DFT results

r²SCAN run on Ba2TiO3(TeO3) (R3) finished: lattice vibrational entropy at 50 K = 33 J/(mol K), lattice vibrational entropy at 100 K = 94 J/(mol K), lattice vibrational entropy at 200 K = 198 J/(mol K), lattice vibrational entropy at 298 K = 276 J/(mol K), lattice vibrational entropy at 600 K = 433 J/(mol K), lattice vibrational entropy at 1000 K = 557 J/(mol K)
r²SCAN run on Cu1 Ru5 V4 (P4/mmm) finished: E_hull = 33 meV/atom, atomization energy per atom = 5.67 eV/atom, density of states at the Fermi level = 0.64 per eV per atom, bare electronic specific heat coefficient γ = 15.1 mJ/(mol K²), ρ = 9.70 g/cc